Pb₅SnS₃Te₃ (P3m1) by SevenNet-l3i5 (machine-learned potential) -> unit cell volume (Z = 1) 367.0 Å³
RbCeSnSe₃ (P2₁/m) by r²SCAN+rVV10 -> unit cell volume 413.2 Å³, number of formula units Z 2, volume per atom 34.43 Å³
In₃AlPAs₃ (P3m1) by PET-MAD-S 1.6 (machine-learned potential) -> conventional cell volume 210.6 Å³, number of formula units Z 1
MoSi₄C₅ (P3m1) by r²SCAN+SOC -> unit cell volume 108.7 Å³, number of atoms in the cell 10, volume per atom 10.87 Å³
2H-MoTe₂ (P6₃/mmc) by DFT (LDA) -> volume of the conventional unit cell (6 atoms) 144.4 Å³, volume per atom 24.06 Å³
Au2Si (Fm-3m) by PET-MAD-S 1.6 (machine-learned potential) -> unit cell volume 217.1 Å³, number of formula units Z 4, volume per atom 18.09 Å³
Pd₃AgCu₂Au₂ (R3m) by SevenNet-0 (machine-learned potential) -> conventional cell volume (hexagonal axes, Z = 3) 374.4 Å³, volume per atom 15.60 Å³
Pb₃CdS₄ (R3̄m) by PET-OMAD-S (machine-learned potential) -> volume of the unit cell (hexagonal axes, Z = 3) 578.0 Å³, volume per atom 24.08 Å³
La2Si2O7 (P21/c) by DFT-r2SCAN -> unit cell volume 319.0 Å³, number of atoms in the cell 22
TiAl₃ (I4/mmm) by DFT-r2SCAN -> unit cell volume (Z = 8) 498.9 Å³
WS₂ (P6₃/mmc) by r²SCAN+rVV10 -> unit cell volume 108.7 Å³, number of formula units Z 2
SrO2 (Pa-3) by DFT-HSE06 -> unit cell volume (Z = 4) 191.7 Å³
zinc-blende ZnS (F4̄3m) by DFT-r2SCAN -> cell volume 156.6 Å³, number of formula units Z 4
Pb₂HfTiO₆ (P4mm) by MACE-MPA-0 (machine-learned potential) -> unit cell volume (10 atoms) 139.6 Å³, volume per atom 13.96 Å³
Ni₆BiSb (Cmmm) by DFT-r2SCAN -> unit cell volume 208.8 Å³, number of atoms in the cell 16, volume per atom 13.05 Å³
Mo₂RuNi (Pmmm) by BLYP -> volume of the conventional unit cell (Z = 1) 58.84 Å³, volume per atom 14.71 Å³